Calculated properties

LiAgB$_{2}$O$_{4}$ (I-4) by r2SCAN meta-GGA => conventional cell volume (Z = 2) 136.1 Å³
NbTeF$_{2}$ (P-1) by r2SCAN+rVV10 => conventional cell volume (Z = 16) 1196 Å³, volume per atom 18.69 Å³
La2O3 (P6/mmm) by DFT (PBEsol) => conventional cell volume (5 atoms) 111.7 Å³
antiperovskite Sr$_{3}$SnO by DFT (PBEsol) => conventional cell volume (Z = 1) 132.8 Å³
ordered CdSe$_{0.8}$Te$_{0.2}$ (I-4m2) by DFT (PBE) => conventional cell volume 620.7 Å³, number of atoms in the cell 20
SrCd$_{5}$P$_{4}$ (P-3m1) by SOGGA => conventional cell volume 216.5 Å³, number of formula units Z 1
InAlAsSb (Pm) by DFT (PBE) => conventional cell volume 236.9 Å³, number of formula units Z 2
PrAu9Zn3 (C2/m) by r2SCAN meta-GGA => conventional cell volume (26 atoms) 469.0 Å³